DFT-r2SCAN predicts that Ti2Pt2AlSb [I-42d] has a largest shear thickness coupling k2 of 0.4 %, a largest clamped film e31f of 0.27 C/m² and a largest harvesting figure of 0.35 GPa.

DFT-r2SCAN predicts that tetragonal BaGe2P2 [P42mc] has a largest shear thickness coupling k2 of 0.1 %, a largest clamped film e31f of 0.07 C/m² and a largest harvesting figure of 0 GPa.

r2SCAN+rVV10 and r2SCAN gives tetragonal ordered MgTe0.5S0.5 [I-42d] a largest shear thickness coupling k2 of 3.7 %, a largest clamped film e31f of 0.25 C/m² and a largest harvesting figure of 1.0 GPa.

r2SCAN+U and HSE06 gives orthorhombic Li3CrF6 a largest shear thickness coupling k2 of 0.9 %, a largest clamped film e31f of 0.16 C/m² and a largest harvesting figure of 0.4 GPa.